| crystal | space group | system | functional | remark | result |
|---|---|---|---|---|---|
| GeSiSe3 | C2/m | interstitial H, under the most favorable growth conditions for the defect | r2SCAN+rVV10 with HSE06 band edges | - | defect formation energy at the valence band maximum (q = +1) 0.67 eV; defect formation energy at the valence band maximum (q = 0) 1.83 eV; defect formation energy at the valence band maximum (q = -1) 2.42 eV |
| Cu2HgSiSe3S | Cm | Cu-site Mg, under the most favorable growth conditions for the defect | r2SCAN with HSE06 band edges | - | defect formation energy at the valence band maximum (q = +1) 0.00 eV; defect formation energy at the valence band maximum (q = 0) 1.07 eV |
| monoclinic lanthanum monosilicate | - | La-site Dy, Wyckoff 4e, fractional coordinates (0.01, 0.12, 0.23), defect formation energy minimized over allowed chemical potentials | r2SCAN with HSE06 band edges | further charges may be stable | defect formation energy at the valence band maximum (q = +2) -1.14 eV; defect formation energy at the valence band maximum (q = +1) -0.61 eV; defect formation energy at the valence band maximum (q = 0) 0.21 eV |
| Li2Ti6O13 | C2/m | interstitial O, in the growth that favours it most | r2SCAN with HSE06 band edges | - | defect formation energy at the valence band maximum (q = +1) 0.34 eV; defect formation energy at the valence band maximum (q = 0) 1.93 eV; defect formation energy at the valence band maximum (q = -1) 5.11 eV; defect formation energy at the valence band maximum (q = -2) 6.80 eV |
| Cu2HfTe2S | C2/m | N on S's site, in the growth that favours it most | r2SCAN with HSE06 band edges | - | defect formation energy at the valence band maximum (q = 0) 2.59 eV; defect formation energy at the valence band maximum (q = -1) 2.61 eV |
| BaCu4S3 | Cmcm | Pm on Cu's site, site 8f at 0 0.09 0.52, in the growth that favours it most | r2SCAN with HSE06 band edges | further charges may be stable; The perfect crystal gains by a distortion that a defect or a carrier set off in another calculation, so it is probably unstable at 0 K, and these numbers are for the undistorted form | defect formation energy at the valence band maximum (q = +2) 1.03 eV; defect formation energy at the valence band maximum (q = +1) 1.87 eV; defect formation energy at the valence band maximum (q = 0) 2.75 eV |
| BaLaAgSe2S | Cmcm | Ba-site vacancy, under the most favorable growth conditions for the defect | r2SCAN+rVV10 with HSE06 band edges | - | defect formation energy at the valence band maximum (q = +2) 2.59 eV; defect formation energy at the valence band maximum (q = -1) 2.90 eV; defect formation energy at the valence band maximum (q = -2) 3.44 eV |
| NaLi3SiO4 | I41/a | Si vacancy, in the growth that favours it most | r2SCAN with HSE06 band edges | further charges may be stable | defect formation energy at the valence band maximum (q = -3) 14.14 eV; defect formation energy at the valence band maximum (q = -4) 18.68 eV |
| Hf2Pd2AlSb | I-42d | Al-site vacancy, under the most favorable growth conditions for the defect | r2SCAN with HSE06 band edges | - | defect formation energy at the valence band maximum (q = -3) 5.74 eV |
| HgZn2Te3 | Cc | Te-site N, Wyckoff position 4a at (0.13, 0.26, 0.87), chemical potentials most favourable to the defect | r2SCAN+rVV10 with HSE06 band edges | - | defect formation energy at the valence band maximum (q = 0) 3.56 eV; defect formation energy at the valence band maximum (q = -1) 3.58 eV |
| CsAs2Se3 | Pnma | Se vacancy, site 8d at 0.12 0.51 0.34, in the growth that favours it most | r2SCAN+rVV10 with HSE06 band edges | further charges may be stable | defect formation energy at the valence band maximum (q = +2) -0.30 eV; defect formation energy at the valence band maximum (q = +1) 0.32 eV; defect formation energy at the valence band maximum (q = 0) 1.11 eV; defect formation energy at the valence band maximum (q = -1) 2.71 eV; defect formation energy at the valence band maximum (q = -2) 4.30 eV |
| orthorhombic tritantalum pentanitride | - | Ta-site Cr, Wyckoff position 8f (0, 0.13, 0.56), chemical potentials set by the host's decomposition products | r2SCAN with HSE06 band edges | - | defect formation energy at the valence band maximum (q = +1) 1.89 eV; defect formation energy at the valence band maximum (q = 0) 2.66 eV; defect formation energy at the valence band maximum (q = -1) 3.66 eV; defect formation energy at the valence band maximum (q = -2) 4.96 eV |
| walstromite (BaCa2Si3O9) | - | O-site vacancy, Wyckoff 2i, x = 0.23, y = 0.6, z = 0.88, growth conditions giving the defect its lowest formation energy | r2SCAN with HSE06 band edges | further charges may be stable | defect formation energy at the valence band maximum (q = +2) -4.01 eV; defect formation energy at the valence band maximum (q = +1) -1.42 eV; defect formation energy at the valence band maximum (q = 0) 1.09 eV; defect formation energy at the valence band maximum (q = -1) 7.32 eV; defect formation energy at the valence band maximum (q = -2) 14.15 eV |
| Y2ZnSe4 spinel | - | Zn-site vanadium, under the most favorable growth conditions for the defect | r2SCAN+rVV10 with HSE06 band edges | further charges may be stable | defect formation energy at the valence band maximum (q = +3) 0.10 eV; defect formation energy at the valence band maximum (q = +2) -0.14 eV; defect formation energy at the valence band maximum (q = +1) -0.23 eV |
| hexaboron monoxide | R-3m | O-site C, under the most favorable growth conditions for the defect | r2SCAN with HSE06 band edges | further charges may be stable | defect formation energy at the valence band maximum (q = 0) 0.34 eV; defect formation energy at the valence band maximum (q = -1) 2.46 eV |
| NdBi2O4Br | P4/mmm | Se on Br's site, in the growth that favours it most | r2SCAN with HSE06 band edges | - | defect formation energy at the valence band maximum (q = 0) 0.62 eV; defect formation energy at the valence band maximum (q = -1) 1.73 eV |
| rhombohedral BiAlO3 | - | O-site Cl, under the most favorable growth conditions for the defect | r2SCAN with HSE06 band edges | further charges may be stable | defect formation energy at the valence band maximum (q = +1) 1.22 eV; defect formation energy at the valence band maximum (q = 0) 5.35 eV |
| calcium wolframate | I41/a | native W interstitial, under the most favorable growth conditions for the defect | r2SCAN with HSE06 band edges | further charges may be stable | defect formation energy at the valence band maximum (q = +4) -7.44 eV; defect formation energy at the valence band maximum (q = +3) -5.35 eV; defect formation energy at the valence band maximum (q = +2) -3.03 eV; defect formation energy at the valence band maximum (q = 0) 4.31 eV |
| Sr6Al7O16F | I-42d | Al-site Fe, Wyckoff 16e, fractional coordinates (0.02, 0.73, 0.39), defect formation energy minimized over allowed chemical potentials | r2SCAN with HSE06 band edges | - | defect formation energy at the valence band maximum (q = -1) 5.36 eV; defect formation energy at the valence band maximum (q = -2) 11.11 eV |
| MgCdTe2 | P-4m2 | native Cd interstitial, under the most favorable growth conditions for the defect | r2SCAN+rVV10 with HSE06 band edges | further charges may be stable | defect formation energy at the valence band maximum (q = +2) -1.00 eV; defect formation energy at the valence band maximum (q = +1) 0.57 eV; defect formation energy at the valence band maximum (q = 0) 2.36 eV |
| AlSiP3 | Pnma | P-site S, 4c site (0.11, 0.25, 0.09), most favorable growth conditions for this defect | r2SCAN with HSE06 band edges | - | defect formation energy at the valence band maximum (q = +1) 0.23 eV; defect formation energy at the valence band maximum (q = 0) 1.08 eV; defect formation energy at the valence band maximum (q = -1) 2.33 eV |
| tetragonal strontium molybdate(VI) | - | native Mo interstitial, under the most favorable growth conditions for the defect | r2SCAN with HSE06 band edges | further charges may be stable | defect formation energy at the valence band maximum (q = +4) -7.22 eV; defect formation energy at the valence band maximum (q = +3) -6.06 eV; defect formation energy at the valence band maximum (q = +2) -3.91 eV; defect formation energy at the valence band maximum (q = 0) 2.97 eV |
| α-Al2O3 | R-3c | As on Al's site, in the growth that favours it most | r2SCAN with HSE06 band edges | - | defect formation energy at the valence band maximum (q = +2) -4.27 eV; defect formation energy at the valence band maximum (q = +1) -0.45 eV; defect formation energy at the valence band maximum (q = 0) 3.07 eV; defect formation energy at the valence band maximum (q = -1) 9.24 eV; defect formation energy at the valence band maximum (q = -2) 15.88 eV; defect formation energy at the valence band maximum (q = -3) 23.75 eV |
| strontium gallate | P21 | Ga-site vacancy, Wyckoff position 2a at (0.29, 0.33, 0.81), chemical potentials most favourable to the defect | r2SCAN with HSE06 band edges | - | defect formation energy at the valence band maximum (q = +3) 1.70 eV; defect formation energy at the valence band maximum (q = +2) 2.11 eV; defect formation energy at the valence band maximum (q = +1) 3.49 eV; defect formation energy at the valence band maximum (q = 0) 5.25 eV; defect formation energy at the valence band maximum (q = -1) 7.07 eV; defect formation energy at the valence band maximum (q = -2) 10.08 eV |
| K-phase YSiO2N | C2/c | Si vacancy, site 8f at 0.22 0.46 0.12, in the growth that favours it most | r2SCAN with HSE06 band edges | further charges may be stable; By its imaginary polar vibration the perfect crystal would distort at 0 K, and these numbers are for the undistorted form | defect formation energy at the valence band maximum (q = +2) 2.69 eV; defect formation energy at the valence band maximum (q = +1) 4.79 eV; defect formation energy at the valence band maximum (q = 0) 6.85 eV; defect formation energy at the valence band maximum (q = -1) 8.86 eV; defect formation energy at the valence band maximum (q = -2) 11.74 eV; defect formation energy at the valence band maximum (q = -3) 15.45 eV |
| Sr2TaN3 | Cmc21 | O on N's site, site 8b at 0.14 0.2 0.53, in the growth that favours it most | r2SCAN with HSE06 band edges | further charges may be stable | defect formation energy at the valence band maximum (q = +1) -1.86 eV; defect formation energy at the valence band maximum (q = -1) 4.59 eV |
| lithium niobite | R3m | O-site Cl, Wyckoff position 3a at (0, 0, 0.42), chemical potentials most favourable to the defect | r2SCAN with HSE06 band edges | further charges may be stable | defect formation energy at the valence band maximum (q = +1) 2.08 eV; defect formation energy at the valence band maximum (q = 0) 3.60 eV |
| Be2SeS | I-42d | S vacancy, in the growth that favours it most | r2SCAN with HSE06 band edges | further charges may be stable | defect formation energy at the valence band maximum (q = +2) -0.84 eV; defect formation energy at the valence band maximum (q = +1) 1.06 eV; defect formation energy at the valence band maximum (q = 0) 3.01 eV |
| CuNbO3 | P21/c | native Cu interstitial, under the most favorable growth conditions for the defect | r2SCAN with HSE06 band edges | - | defect formation energy at the valence band maximum (q = +1) 1.17 eV; defect formation energy at the valence band maximum (q = 0) 2.98 eV |
| Al5C3N | P63/mmc | interstitial N, in the growth that favours it most | r2SCAN with HSE06 band edges | - | defect formation energy at the valence band maximum (q = -1) 5.17 eV |
| Si2SeS3 | Cm | Se on the S site, Wyckoff position 2a at (0.62, 0, 0.32), chemical potentials most favourable to the defect | r2SCAN+rVV10 with HSE06 band edges | - | defect formation energy at the valence band maximum (q = +1) -0.17 eV; defect formation energy at the valence band maximum (q = 0) 0.02 eV |
| Mg3Al2Si3O12 | Ia-3d | Ti on Al's site, in the growth that favours it most | r2SCAN with HSE06 band edges | - | defect formation energy at the valence band maximum (q = +1) -3.33 eV; defect formation energy at the valence band maximum (q = -1) 7.48 eV |